First-principles data

Sr3Te2S (P-3m1) by r2SCAN+SOC -> intrinsic Seebeck coefficient at 900 K -436 μV K⁻¹
ZnFeSnF6 (C2) by r2SCAN+U shifted to the HSE06 gap -> n(0) 1.68, high-frequency dielectric constant ε∞ 2.83, index of refraction at 589 nm 1.72, static electronic birefringence 0.010, optical anisotropy Δn (589 nm) 0.013, Abbe number Vd 25
Cu2F8HgNa (I422) by r2SCAN meta-GGA -> average QTAIM atomic volume of Na 7.9 Å³, average QTAIM atomic volume of Cu 9.6 Å³, average QTAIM atomic volume of Hg 16.3 Å³, average QTAIM atomic volume of F 13.1 Å³
Li2O6SbTa (R3) by r2SCAN+SOC -> valence-band spin splitting Δv 2 meV, spin-splitting energy ΔE (CB) 0.00 meV, spin-splitting strength α in the conduction band 0.08 eV Å
In2N4ScY (C2/m), (001) in-plane biaxial strain of +1.2% by DFT (PBEsol) -> lowest zone-center optical phonon frequency (negative if imaginary) 106.1 cm-1, mean high-frequency relative permittivity 9.159, long-wavelength index of refraction (isotropic average) 3.026
Mg2Cu4Au3 (C2/m) by r2SCAN meta-GGA -> volume 14.7 Å³ per atom
AlGeTe3 (P-31m) by optB86b-vdW -> ΔEf -0.24 eV/atom
Cd(HF)(AsF6)2 (P21/c), F vacancy by HSE06 hybrid DFT (remark: From another starting structure this defect rearranged the whole cell, so a lower form exists, its energies are upper limits, and its levels may be wrong) -> (+1/0) donor level above the valence band 4.47 eV, (+1/0) donor level below the conduction band 2.52 eV, (0/−1) acceptor level above the valence band 4.79 eV, (0/−1) acceptor level below the conduction band 2.20 eV
AgF, freestanding sheet by rVV10 -> WF 7.52 eV
AuCHf2 (P6_3/mmc) by r2SCAN meta-GGA -> orbital-resolved DOS at EF for Hf 5d (eV⁻¹ per Hf atom) 0.99, orbital-resolved DOS at EF for Au 5d (eV⁻¹ per Au atom) 0.13, orbital-resolved DOS at EF for C 2p (eV⁻¹ per C atom) 0.17
Cl7TeTl3 (Cm) by r2SCAN+rVV10 -> ΔEf -1.00 eV/atom
α-CNb2 (Pnma) by r2SCAN meta-GGA -> electrical resistivity of a square nanowire 8 nm wide at 300 K (r2SCAN, with any SOC correction) 64.1 μΩ-cm, Drude relaxation time at 300 K (r2SCAN, with any spin-orbit correction) 27.0 fs, electron-phonon resistivity at 77 K in the Ziman approximation 3.74 μΩ-cm, unscreened free-carrier plasma energy (r2SCAN meta-GGA, any SOC correction included) 2.24 eV, relative increase in electron-phonon resistivity with temperature at 300 K in r²SCAN (spin-orbit correction included, if any) 0.416 % per K, resistivity anisotropy ρ_max/ρ_min (r2SCAN, with any spin-orbit correction) 1.42